{"compound": "alpha-NaVO3", "space_group": "C2/c", "method": "r²SCAN", "volume of the conventional unit cell [Å³]": 553.6, "number of atoms in the cell": 40}
{"compound": "HgBe2Te3", "space_group": "Imm2, orthorhombic", "method": "r²SCAN", "volume of the unit cell [Å³]": 314.5, "number of atoms in the cell": 12}